With r2SCAN+rVV10 shifted to the HSE06 gap, we obtain for silicon monophosphide (R3m) a calculated onset above band gap of 1.81 eV, an onset of direct absorption at 10 per μm of 2.96 eV, a direct absorption at 589 nm of 0.00 per μm and an efficiency of an ideal solar cell 0.5 μm thick by direct absorption of 2.0 %.

Calculations on the Mn-Ni-Pt-In compound MnNiPtIn (F-43m) with r²SCAN yield a states at Fermi level with spin-orbit coupling of 0.60 per eV per atom.

With r²SCAN, we obtain for the Y-Cu-Ga-Al compound Y<sub>2</sub>Cu<sub>3</sub>GaAl<sub>4</sub> (P-4m2) a colour CIELAB (L*) of 76, a colour CIELAB (a*) of -4, a colour CIELAB (b*) of -1 and a colour CIELAB (C*) of 4.

With HSE, we obtain for interstitial Na in amorphous Hf2Si2O5N2 (mean over sites) (remark: this method missed its lab check in oxides; a learned potential made the glass; only 1 of 6 sites gave a value) a vertical level above valence band (charge 0 to +1) of 2.62 eV and a vertical level below conduction band (charge 0 to +1) of 2.01 eV.

Calculations on AgCuSe (C2/m) with r²SCAN (remark: metallic, and in good metals electrons carry most of the heat) yield a bulk over shear modulus of 2.13, a longitudinal sound speed of 2.75 km/s, a transverse sound speed of 1.48 km/s, a mean sound speed of 1.65 km/s, a Debye temperature of 181 K and a minimum lattice thermal conductivity of 0.43 W/(m K).

With r2SCAN+rVV10 shifted to the HSE06 gap, we obtain for lithium neodymium samarium telluride (Li<sub>3</sub>Nd<sub>2</sub>SmTe<sub>6</sub>) (C2/m) (remark: 4f levels left out) a calculated onset above band gap of 1.24 eV, an onset of direct absorption at 10 per μm of 2.62 eV, a direct absorption at 589 nm of 0.00 per μm and an efficiency of an ideal solar cell 0.5 μm thick by direct absorption of 5.1 %.

With r²SCAN, we obtain for YMg3Ni (P21/m) a permittivity at 633 nm (ε1) of -8.8 and a permittivity at 633 nm (ε2) of 20.

With r2SCAN+U, we obtain for thallium manganese oxide (TlMn<sub>3</sub>O<sub>8</sub>) (C2/m) a net spin moment (with spin-orbit coupling) of 6.00 μB per formula unit.

With r2SCAN shifted to the HSE06 gap+SOC, we obtain for rubidium thallium calcium bromide (RbTlCaBr<sub>4</sub>) (I4mm) a refractive index at 589 nm (across c) of 1.83 and a refractive index at 589 nm (along c) of 1.89.

Calculations on strontium molybdenum oxide (SrMo<sub>8</sub>O<sub>12</sub>) (P4/mnc) with r²SCAN yield a volume of 12.5 Å³/atom.

With r2SCAN+rVV10 shifted to the HSE06 gap, we obtain for BaGeTe2 (C2/c) a refractive index at long wavelengths of 2.90, an electronic permittivity of 8.39, a refractive index at 589 nm of 3.59, a birefringence at long wavelengths of 0.470, a birefringence at 589 nm of 0.875 and an onset of direct absorption at 1 per μm of 2.22 eV.

With r²SCAN, we obtain for LuPtC2 (P4/nmm) a density of states within about 0.2 eV of the Fermi level of 0.244 states/eV per atom.

With HSE, we obtain for Cs2NaBiBr6 (Fm-3m) a calculated band gap of 3.87 eV.

Calculations on Nd3CuSnSe7 (P63) with r2SCAN+rVV10 yield an electron density of states mass of 1.3 m_e, an effective density of conduction states at 300 K of 3.8e+19 per cm³, a distance to the next conduction band of 0.38 eV, a hole mass of 0.96 m_e, a hole density of states mass of 1.8 m_e and an effective density of valence states at 300 K of 6e+19 per cm³.

With PET-MAD-S 1.6+D3(BJ) (machine-learned potential), we obtain for InGa<sub>3</sub>PAs<sub>3</sub> (R3m) a formation energy of -0.40 eV/atom.

With r2SCAN+rVV10, we obtain for a film of orthorhombic Mo<sub>2</sub>C(101) on hexagonal CaAgP(0001) a shortest distance across of 2.31 Å and an interface dipole of 2.09 eV.

Calculations on a Te vacancy in yttrium copper telluride (YCuTe<sub>2</sub>) (P3m1) (site 1b at 1/3 2/3 0.75) with r2SCAN+rVV10 with HSE06 band edges (remark: further charges may be stable) yield a zero phonon line (electron capture at charge +2) of 0.73 eV, a relaxation energy (electron capture at charge +2) of 0.26 eV, a mean phonon energy (electron capture at charge +2) of 12 meV, a lower bound on the Huang Rhys factor (electron capture at charge +2) of 21.6, a classical barrier to nonradiative capture (electron capture at charge +2) of 0.21 eV and an emission peak if radiative (electron capture at charge +2) of 0.47 eV.

Calculations on the Ta-Nb-Pt compound Ta<sub>4</sub>Nb<sub>3</sub>Pt (P4/mmm) with r²SCAN yield a formation energy of -0.25 eV/atom.

Calculations on electrons in Bi<sub>6</sub>SeO<sub>12</sub> (R-3) with HSE06+SOC yield a Seebeck coefficient at 600 K (doping 1e+18 per cm³) of -659 μV/K, a Seebeck coefficient at 600 K (doping 1e+19 per cm³) of -460 μV/K, a Seebeck coefficient at 600 K (doping 1e+20 per cm³) of -262 μV/K and a Seebeck coefficient at 600 K (doping 1e+21 per cm³) of -77 μV/K.

With r2SCAN with HSE06 band edges, we obtain for a Tm substitutional on Sb in CsSb(PO<sub>4</sub>)<sub>2</sub> (P-3) (remark: further charges may be stable) a zero phonon line (electron capture at charge -1) of 2.65 eV, a relaxation energy (electron capture at charge -1) of 1.46 eV, a mean phonon energy (electron capture at charge -1) of 73 meV, a classical barrier to nonradiative capture (electron capture at charge -1) of 0.24 eV, an emission peak if radiative (electron capture at charge -1) of 1.18 eV and an emission width at 300 K (electron capture at charge -1) of 0.82 eV.

Calculations on C<sub>12</sub>H<sub>22</sub>N<sub>4</sub>O<sub>2</sub> (Fdd2) with r2SCAN+rVV10 shifted to the HSE06 gap yield a refractive index at long wavelengths of 1.69, an electronic permittivity of 2.86, a refractive index at 589 nm of 1.74, a birefringence at long wavelengths of 0.226, a birefringence at 589 nm of 0.273 and a Abbe number of 19.

Calculations on sodium manganese plutonium selenide (Na<sub>4</sub>MnPu<sub>3</sub>Se<sub>8</sub>) (R-3m) with r2SCAN+rVV10 yield an electrons per atom (filled shells, Mn 3d) of 5.3, a band centre from the Fermi level (filled shells, Mn 3d) of -3.23 eV, an electrons per atom (filled shells, Pu 6d) of 2.2, an electrons per atom (filled shells, Pu 5f) of 5.2, a band centre from the Fermi level (filled shells, Pu 5f) of -1.27 eV and an electrons per atom (filled shells, Se 4p) of 4.7.

With r²SCAN, we obtain for Na<sub>3</sub>Li(NO<sub>3</sub>)<sub>4</sub> (R32) a field gradient Vzz (Na) of -0.31 ×10²¹ V/m², a field gradient's asymmetry (Na) of 0.68, a quadrupole coupling size (Na) of 0.791 MHz, a highest NQR line (Na) of 0.425 MHz, a field gradient Vzz (Li) of -0.029 ×10²¹ V/m² and a field gradient's asymmetry (Li) of 0.00.

With r²SCAN, we obtain for Be<sub>4</sub>Si<sub>2</sub>C<sub>5</sub> (P-3m1) a volume of 8.4 Å³/atom.